DFT results

Crystal	Space group	Case	Theory	Remark	Result
wurtzite-derived Mg2PN3	-	hole transport	HSE06 + SOC	-	Seebeck coefficient at 900 K (doping 1e+18 per cm³) 751 μV/K; Seebeck coefficient at 900 K (doping 1e+19 per cm³) 553 μV/K; Seebeck coefficient at 900 K (doping 1e+20 per cm³) 356 μV/K; Seebeck coefficient at 900 K (doping 1e+21 per cm³) 176 μV/K
HgAs2	P-3m1	holes	HSE06 + SOC	-	Seebeck coefficient at 900 K (doping 1e+18 per cm³) -66 μV/K; Seebeck coefficient at 900 K (doping 1e+19 per cm³) 25 μV/K; Seebeck coefficient at 900 K (doping 1e+20 per cm³) 182 μV/K; Seebeck coefficient at 900 K (doping 1e+21 per cm³) 57 μV/K
ZnMgLa2S5	Cmc2_1, No. 36	n-type conduction	HSE06 + SOC	-	Seebeck coefficient at 900 K (doping 1e+18 per cm³) -580 μV/K; Seebeck coefficient at 900 K (doping 1e+19 per cm³) -382 μV/K; Seebeck coefficient at 900 K (doping 1e+20 per cm³) -193 μV/K; Seebeck coefficient at 900 K (doping 1e+21 per cm³) -49 μV/K
TeO2	Ima2	holes	r2SCAN + SOC	-	Seebeck coefficient at 900 K (doping 1e+18 per cm³) 791 μV/K; Seebeck coefficient at 900 K (doping 1e+19 per cm³) 593 μV/K; Seebeck coefficient at 900 K (doping 1e+20 per cm³) 395 μV/K; Seebeck coefficient at 900 K (doping 1e+21 per cm³) 198 μV/K
pyrargyrite Ag3SbS3	-	hole transport	HSE06 + SOC	-	Seebeck coefficient at 900 K (doping 1e+18 per cm³) 543 μV/K; Seebeck coefficient at 900 K (doping 1e+19 per cm³) 346 μV/K; Seebeck coefficient at 900 K (doping 1e+20 per cm³) 164 μV/K
Ti(SeO3)2	P21/c	holes	HSE06 + SOC	-	Seebeck coefficient at 900 K (doping 1e+18 per cm³) 855 μV/K; Seebeck coefficient at 900 K (doping 1e+19 per cm³) 657 μV/K; Seebeck coefficient at 900 K (doping 1e+20 per cm³) 458 μV/K; Seebeck coefficient at 900 K (doping 1e+21 per cm³) 260 μV/K
La3NbO7	Cmcm	electrons	HSE06 + SOC	-	Seebeck coefficient at 900 K (doping 1e+18 per cm³) -761 μV/K; Seebeck coefficient at 900 K (doping 1e+19 per cm³) -563 μV/K; Seebeck coefficient at 900 K (doping 1e+20 per cm³) -364 μV/K; Seebeck coefficient at 900 K (doping 1e+21 per cm³) -165 μV/K
α-quartz-type GaAsO4	-	n-type conduction	HSE06 + SOC	-	Seebeck coefficient at 900 K (doping 1e+18 per cm³) -528 μV/K; Seebeck coefficient at 900 K (doping 1e+19 per cm³) -331 μV/K; Seebeck coefficient at 900 K (doping 1e+20 per cm³) -151 μV/K
ZnCdMg6O8	P4/mmm, No. 123	n-type conduction	r2SCAN + SOC	-	Seebeck coefficient at 900 K (doping 1e+18 per cm³) -499 μV/K; Seebeck coefficient at 900 K (doping 1e+19 per cm³) -303 μV/K; Seebeck coefficient at 900 K (doping 1e+20 per cm³) -129 μV/K
Ag3PS4	Pmn21	holes	r2SCAN + SOC	-	Seebeck coefficient at 900 K (doping 1e+18 per cm³) 683 μV/K; Seebeck coefficient at 900 K (doping 1e+19 per cm³) 485 μV/K; Seebeck coefficient at 900 K (doping 1e+20 per cm³) 292 μV/K; Seebeck coefficient at 900 K (doping 1e+21 per cm³) 126 μV/K
In2Te3	Imm2, No. 44	hole transport	HSE06 + SOC	-	Seebeck coefficient at 900 K (doping 1e+18 per cm³) 529 μV/K; Seebeck coefficient at 900 K (doping 1e+19 per cm³) 428 μV/K; Seebeck coefficient at 900 K (doping 1e+20 per cm³) 236 μV/K; Seebeck coefficient at 900 K (doping 1e+21 per cm³) 68 μV/K
LiCaGaN2	P21/c	electrons	HSE06 + SOC	-	Seebeck coefficient at 900 K (doping 1e+18 per cm³) -528 μV/K; Seebeck coefficient at 900 K (doping 1e+19 per cm³) -337 μV/K; Seebeck coefficient at 900 K (doping 1e+20 per cm³) -192 μV/K; Seebeck coefficient at 900 K (doping 1e+21 per cm³) -112 μV/K
LuCuS2	P3m1	electrons	r2SCAN + SOC	-	Seebeck coefficient at 900 K (doping 1e+18 per cm³) -766 μV/K; Seebeck coefficient at 900 K (doping 1e+19 per cm³) -568 μV/K; Seebeck coefficient at 900 K (doping 1e+20 per cm³) -371 μV/K; Seebeck coefficient at 900 K (doping 1e+21 per cm³) -183 μV/K
PdBaNaH3	P6_3/mmc, No. 194	hole transport	HSE06 + SOC	-	Seebeck coefficient at 900 K (doping 1e+18 per cm³) 696 μV/K; Seebeck coefficient at 900 K (doping 1e+19 per cm³) 498 μV/K; Seebeck coefficient at 900 K (doping 1e+20 per cm³) 301 μV/K; Seebeck coefficient at 900 K (doping 1e+21 per cm³) 119 μV/K
Mg3CdS4	P-43m	holes	r2SCAN + SOC	-	Seebeck coefficient at 900 K (doping 1e+18 per cm³) 826 μV/K; Seebeck coefficient at 900 K (doping 1e+19 per cm³) 628 μV/K; Seebeck coefficient at 900 K (doping 1e+20 per cm³) 430 μV/K; Seebeck coefficient at 900 K (doping 1e+21 per cm³) 235 μV/K
Ca4LiB3N6	Im-3m, No. 229	hole transport	r2SCAN + SOC	-	Seebeck coefficient at 900 K (doping 1e+18 per cm³) 713 μV/K; Seebeck coefficient at 900 K (doping 1e+19 per cm³) 514 μV/K; Seebeck coefficient at 900 K (doping 1e+20 per cm³) 319 μV/K; Seebeck coefficient at 900 K (doping 1e+21 per cm³) 142 μV/K
AlTlF4	C2/c, No. 15	hole transport	HSE06 + SOC	The holes are so heavy that they may hop rather than move in bands, which the calculation assumes	Seebeck coefficient at 900 K (doping 1e+18 per cm³) 856 μV/K; Seebeck coefficient at 900 K (doping 1e+19 per cm³) 658 μV/K; Seebeck coefficient at 900 K (doping 1e+20 per cm³) 459 μV/K; Seebeck coefficient at 900 K (doping 1e+21 per cm³) 258 μV/K
Ga4BaO7	P6_3/m, No. 176	hole transport	r2SCAN + SOC	-	Seebeck coefficient at 900 K (doping 1e+18 per cm³) 878 μV/K; Seebeck coefficient at 900 K (doping 1e+19 per cm³) 679 μV/K; Seebeck coefficient at 900 K (doping 1e+20 per cm³) 481 μV/K; Seebeck coefficient at 900 K (doping 1e+21 per cm³) 284 μV/K
Zn2MgBaF8	P-1, No. 2	n-type conduction	r2SCAN + SOC	-	Seebeck coefficient at 900 K (doping 1e+18 per cm³) -562 μV/K; Seebeck coefficient at 900 K (doping 1e+19 per cm³) -364 μV/K; Seebeck coefficient at 900 K (doping 1e+20 per cm³) -178 μV/K
LiAlSi	F-43m	holes	HSE06 + SOC	-	Seebeck coefficient at 900 K (doping 1e+18 per cm³) 84 μV/K; Seebeck coefficient at 900 K (doping 1e+19 per cm³) 311 μV/K; Seebeck coefficient at 900 K (doping 1e+20 per cm³) 245 μV/K; Seebeck coefficient at 900 K (doping 1e+21 per cm³) 87 μV/K
MoZnCa2O6	P2_1/c, No. 14	n-type conduction	HSE06 + SOC	-	Seebeck coefficient at 900 K (doping 1e+18 per cm³) -829 μV/K; Seebeck coefficient at 900 K (doping 1e+19 per cm³) -630 μV/K; Seebeck coefficient at 900 K (doping 1e+20 per cm³) -432 μV/K; Seebeck coefficient at 900 K (doping 1e+21 per cm³) -239 μV/K
ScY2LaSe6	R3, No. 146	hole transport	HSE06 + SOC	-	Seebeck coefficient at 900 K (doping 1e+18 per cm³) 685 μV/K; Seebeck coefficient at 900 K (doping 1e+19 per cm³) 488 μV/K; Seebeck coefficient at 900 K (doping 1e+20 per cm³) 297 μV/K; Seebeck coefficient at 900 K (doping 1e+21 per cm³) 137 μV/K
Ti2Ca2BaH14	I4/mmm, No. 139	hole transport	r2SCAN + SOC	-	Seebeck coefficient at 900 K (doping 1e+18 per cm³) 699 μV/K; Seebeck coefficient at 900 K (doping 1e+19 per cm³) 501 μV/K; Seebeck coefficient at 900 K (doping 1e+20 per cm³) 302 μV/K; Seebeck coefficient at 900 K (doping 1e+21 per cm³) 110 μV/K
ScPtBi	F-43m	electrons	r2SCAN + SOC	The undoped crystal's own electrons and holes change the coefficient by 10 μV/K or more up to 10¹⁹ per cm³ at 300 K, up to 10²⁰ at 600 K and up to 10²⁰ at 900 K, and the second set's often at heavier doping and lower temperature too. Those values hang on the gap, and on giving electrons and holes the same relaxation time. HSE06 gives these bands no gap	Seebeck coefficient at 900 K (doping 1e+18 per cm³) -7 μV/K; Seebeck coefficient at 900 K (doping 1e+19 per cm³) -25 μV/K; Seebeck coefficient at 900 K (doping 1e+20 per cm³) -136 μV/K; Seebeck coefficient at 900 K (doping 1e+21 per cm³) -128 μV/K
Ca5SrSe6	C2/m, No. 12	n-type conduction	r2SCAN + SOC	-	Seebeck coefficient at 900 K (doping 1e+18 per cm³) -636 μV/K; Seebeck coefficient at 900 K (doping 1e+19 per cm³) -438 μV/K; Seebeck coefficient at 900 K (doping 1e+20 per cm³) -245 μV/K; Seebeck coefficient at 900 K (doping 1e+21 per cm³) -84 μV/K
Cd2HgTe3	Cc, No. 9	hole transport	r2SCAN + SOC	The undoped crystal's own electrons and holes change the coefficient by 10 μV/K or more up to 10¹⁸ per cm³ at 600 K and up to 10¹⁹ at 900 K, and the second set's often at heavier doping and lower temperature too. Those values, of which some even have their sign reversed, hang on the gap, and on giving electrons and holes the same relaxation time. r2SCAN usually makes a gap too narrow. HSE06 gives these bands a gap of 0.72 eV	Seebeck coefficient at 900 K (doping 1e+18 per cm³) -85 μV/K; Seebeck coefficient at 900 K (doping 1e+19 per cm³) 339 μV/K; Seebeck coefficient at 900 K (doping 1e+20 per cm³) 220 μV/K; Seebeck coefficient at 900 K (doping 1e+21 per cm³) 77 μV/K
TaBiO4	I4_1/a, No. 88	hole transport	HSE06 + SOC	-	Seebeck coefficient at 900 K (doping 1e+18 per cm³) 783 μV/K; Seebeck coefficient at 900 K (doping 1e+19 per cm³) 585 μV/K; Seebeck coefficient at 900 K (doping 1e+20 per cm³) 387 μV/K; Seebeck coefficient at 900 K (doping 1e+21 per cm³) 192 μV/K
hexagonal BaTiO3	P63/mmc	electrons	HSE06 + SOC	-	Seebeck coefficient at 900 K (doping 1e+18 per cm³) -656 μV/K; Seebeck coefficient at 900 K (doping 1e+19 per cm³) -460 μV/K; Seebeck coefficient at 900 K (doping 1e+20 per cm³) -278 μV/K; Seebeck coefficient at 900 K (doping 1e+21 per cm³) -170 μV/K
Al2Cu2Te3Se	C2, No. 5	hole transport	r2SCAN + SOC	-	Seebeck coefficient at 900 K (doping 1e+18 per cm³) 666 μV/K; Seebeck coefficient at 900 K (doping 1e+19 per cm³) 469 μV/K; Seebeck coefficient at 900 K (doping 1e+20 per cm³) 282 μV/K; Seebeck coefficient at 900 K (doping 1e+21 per cm³) 136 μV/K
half-Heusler SnInLi	F-43m, No. 216	hole transport	r2SCAN + SOC	The undoped crystal's own electrons and holes change the coefficient by 10 μV/K or more up to 10²⁰ per cm³ at 300 K, up to 10²⁰ at 600 K and up to 10²⁰ at 900 K, and the second set's often at heavier doping and lower temperature too. Those values, of which some even have their sign reversed, hang on the overlap, and on giving electrons and holes the same relaxation time. r2SCAN can close a real gap. HSE06 gives these bands no gap	Seebeck coefficient at 900 K (doping 1e+18 per cm³) -35 μV/K; Seebeck coefficient at 900 K (doping 1e+19 per cm³) -32 μV/K; Seebeck coefficient at 900 K (doping 1e+20 per cm³) -1 μV/K; Seebeck coefficient at 900 K (doping 1e+21 per cm³) 57 μV/K
Ba2YInO5	Cmc21	electrons	HSE06 + SOC	-	Seebeck coefficient at 900 K (doping 1e+18 per cm³) -522 μV/K; Seebeck coefficient at 900 K (doping 1e+19 per cm³) -326 μV/K; Seebeck coefficient at 900 K (doping 1e+20 per cm³) -148 μV/K
MgH2Se2O6	P2_1/c, No. 14	hole transport	HSE06 + SOC	The holes are so heavy that they may hop rather than move in bands, which the calculation assumes	Seebeck coefficient at 900 K (doping 1e+18 per cm³) 824 μV/K; Seebeck coefficient at 900 K (doping 1e+19 per cm³) 626 μV/K; Seebeck coefficient at 900 K (doping 1e+20 per cm³) 427 μV/K; Seebeck coefficient at 900 K (doping 1e+21 per cm³) 226 μV/K